DFT results

Crystal	Space group	Functional	Shear modulus (Hill average) [GPa]	Young's modulus (Hill average) [GPa]	Elastic constant C11 [GPa]	Elastic constant C12 [GPa]	Elastic constant C13 [GPa]	Elastic constant C33 [GPa]
ilmenite magnesium metastannate	-	rigid-ion Morse (force field)	68.83	179.1	286.3	115.6	84.18	225.6
ZrTi$_{4}$N$_{5}$	I4/mmm	SevenNet-0 (machine-learned potential)	132.4	344.8	474.4	301.4	123.5	573.8